First-principles data

r²SCAN predicts that an isolated Pd impurity in epsilon-cobalt monosilicide (remark: it replaces Co) has a ΔV of 6.3 Å³ per solute atom.